Simulation summary

Q: What does r²SCAN+U shifted to the HSE06 gap give for ScMnF5 in No. 15?
A: The optical absorption edge at 1 μm⁻¹ (direct transitions only) is 5.93 eV, the theoretical absorption onset relative to the band gap is 0.08 eV, the optical absorption edge at 10 μm⁻¹ (direct transitions only) is 6.04 eV, the optical absorption coefficient for vertical transitions at a wavelength of 589 nm is 0.00 per μm and the limiting efficiency of a 0.5-micrometre-thick solar cell based on the direct absorption spectrum is 0.0 %.

Q: What does DFT (r2SCAN) give for a (211)-oriented surface of Li8O13S3 in No. 226 (remark: perhaps lowered by a distortion)?
A: The surface energy is 0.3 J m-2.

Task: estimate the DFT (r2SCAN) result for Ga2Sr2S5 in No. 61 (600 K).
Answer: ω at 50% κph accumulation (100 nm grains) 35 cm^-1 and ω at 90% κph accumulation (100 nm grains) 88 cm^-1

Q: What does DFT (r2SCAN) give for AlPdPt2 in No. 69?
A: The absorption cross section per unit volume of a small sphere in water from 400 to 700 nm is 13 μm²/μm³ and the absorption cross section per unit volume of a small sphere in water from 700 to 1350 nm is 5.0 μm²/μm³.

Task: estimate the PBE0 result for a silicon vacancy next to hafnium substituting for silicon in β-Si3N4 (remark: the host may rearrange around Hf_Si–v_Si(-1); the host may rearrange around Hf_Si–v_Si(-2); Hf_Si–v_Si can rearrange into a lower defect).
Answer: transition level ε(-1/-2) measured from the VBM 2.07 eV

Q: What does r²SCAN+rVV10 give for C9H15NO7 in No. 9?
A: The energy above the convex hull is 170 meV per atom, the cohesive energy Ec is 4.59 eV/atom and the ρ is 1.59 g/cm³.

Q: What does DFT (r2SCAN) give for CaGe3 in No. 166?
A: The L* (CIELAB colour) is 87, the CIELAB red-green coordinate a* is 1, the colour coordinate b* is 3 and the chroma (C*ab) is 3.

Q: What does DFT (r2SCAN) give for Co5TaTi4 in No. 123?
A: The incompressibility is 170 GPa.

Q: What does DFT (PBEsol) give for GeS2 in No. 122 (+2.4% [110] uniaxial strain, lateral dimensions fixed)?
A: The lowest zone-center optical phonon frequency (negative if imaginary) is 85.47 cm^-1.

Task: estimate the r²SCAN+rVV10 result for Y2CaTe4 in No. 74.
Answer: principal EFG component Vzz at the Ca site -1.09 ×10²¹ V/m², asymmetry parameter of the electric field gradient at Ca 0.03, magnitude of CQ(Ca) 1.08 MHz and highest NQR transition frequency for Ca 0.231 MHz

Q: What does hybrid DFT (HSE06) give for NiSeO2 in P1?
A: The theoretical energy band gap is 2.3 eV.

Task: estimate the PET-OMAD-S (machine-learned potential) result for Sn3SSe3Te2 in No. 156 (remark: doubtful: it includes the strain energy of another functional's geometry).
Answer: ΔHf -0.2 eV/atom